| formula | symmetry | theory | remark | net magnetization [μ_B/atom] |
|---|---|---|---|---|
| manganese niobium sulfide MnNbS2 | R3m | r2SCAN+rVV10 | the magnetic order is undecided | 0.0 |
| yttrium chromium oxide YCrO4 | I41/a | r2SCAN+U | - | 0.0 |
| cesium yttrium cobalt bromide CsYCoBr6 | C2 | r2SCAN+U+rVV10 | - | 0.3 |
| layered perovskite La2Ag2Ti3O10 | - | r²SCAN | - | 0.0 |